First-principles data

* Ba2SiSe4 (P21/m): r2SCAN and r2SCAN+rVV10 highest polar LO phonon frequency 451 1/cm
* monoclinic K2Cu2GeS4 (P2/c): r²SCAN highest polar LO phonon frequency 397 1/cm
* vacancy-ordered double perovskite Rb2PdBr6 (Fm-3m): r2SCAN and r2SCAN+rVV10 highest polar LO phonon frequency 262 1/cm
* zabuyelite (Li2CO3): r²SCAN highest polar LO phonon frequency 1624 1/cm
* orthorhombic CsFe2S3 (Cmcm): r2SCAN+rVV10 and HSE06 highest polar LO phonon frequency 415 1/cm
* AgAlSe2 (P42/m): r2SCAN and r2SCAN+rVV10 highest polar LO phonon frequency 384 1/cm
* triclinic Mg2Ta2O7 (P-1): r²SCAN highest polar LO phonon frequency 950 1/cm
* trigonal PdAs2O6 (P-31m): PBEsol+U highest polar LO phonon frequency 708 1/cm
* Nd2NiMnO6 double perovskite: r2SCAN+U and HSE06 highest polar LO phonon frequency 682 1/cm
* triclinic AuSiF6 (P-1): r2SCAN and HSE06 highest polar LO phonon frequency 923 1/cm
* rhombohedral Bi2Te2S (R3m): r2SCAN and r2SCAN+rVV10 highest polar LO phonon frequency 216 1/cm
* tetragonal NdMnPO (P4/nmm): r2SCAN and HSE06 highest polar LO phonon frequency 556 1/cm